PON (phosphorus oxynitride) [P1]
functional: r2SCAN shifted to the HSE06 gap
absorption threshold for vertical transitions at α = 1 μm⁻¹: 6.90 eV
computed energy difference ΔE (absorption onset minus band gap): 0.23 eV
absorption threshold for vertical transitions at α = 10 μm⁻¹: 7.43 eV
direct absorption coefficient at 589 nm: 0.00 per μm
ideal solar cell efficiency for a 0.5 μm thick absorber with direct absorption only: 0.0 %

orthorhombic strontium stannate [Pnma]
functional: r2SCAN shifted to the HSE06 gap
absorption threshold for vertical transitions at α = 1 μm⁻¹: 4.04 eV
computed energy difference ΔE (absorption onset minus band gap): 0.50 eV
absorption threshold for vertical transitions at α = 10 μm⁻¹: 4.48 eV
direct absorption coefficient at 589 nm: 0.00 per μm
ideal solar cell efficiency for a 0.5 μm thick absorber with direct absorption only: 0.0 %

CdTl2K2Cl6 [C2/m]
functional: r2SCAN+rVV10 shifted to the HSE06 gap
absorption threshold for vertical transitions at α = 1 μm⁻¹: 4.67 eV
computed energy difference ΔE (absorption onset minus band gap): 0.22 eV
absorption threshold for vertical transitions at α = 10 μm⁻¹: 5.08 eV
direct absorption coefficient at 589 nm: 0.00 per μm
ideal solar cell efficiency for a 0.5 μm thick absorber with direct absorption only: 0.0 %